Calculated properties

C6F2Rb3 (space group P-3m1)
functional: r2SCAN
contrast of the reflectance between polarisations at 633 nm: 79 points
mean ε2 of the transitions between bands from 800 to 2500 nm: 0.7
mean absorption of a small sphere in water from 700 to 1350 nm: 43.9 μm² per μm³
mean absorption of a small sphere in water from 400 to 700 nm: 5.8 μm² per μm³

Ge5K20NaO4 (space group F-43m)
functional: r2SCAN
contrast of the reflectance between polarisations at 633 nm: 0 points
mean ε2 of the transitions between bands from 800 to 2500 nm: 12.0
mean absorption of a small sphere in water from 700 to 1350 nm: 28.7 μm² per μm³
mean absorption of a small sphere in water from 400 to 700 nm: 31.9 μm² per μm³